Computed values

Pt3Ni2In [P4/mmm] by PBEsol => density of states within about 0.2 eV of the Fermi level 1.067 states/eV per atom, spin polarisation near the Fermi level -43.38 %, shear modulus (Hill average) 50.27 GPa, Young's modulus (Hill average) 140.1 GPa, elastic constant C11 261.9 GPa, elastic constant C12 187.2 GPa
RaNiBr6 [R-3m] by PBEsol => density of states within about 0.2 eV of the Fermi level 0.410 states/eV per atom, shear modulus (Hill average) 9.69 GPa, Young's modulus (Hill average) 25.76 GPa, elastic constant C11 33.73 GPa, elastic constant C12 16.52 GPa, elastic constant C13 19.31 GPa
Y5ScAl4 (110) surface [P4/mmm], 10.1 Å slab by r2SCAN+SOC => density of states within about 0.2 eV of the Fermi level 0.850 states/eV per atom
BaLaZn2Si2 [P-3m1], +2% biaxial strain in the (0001) plane, other dimensions held by MS1 => density of states within about 0.2 eV of the Fermi level 0.514 states/eV per atom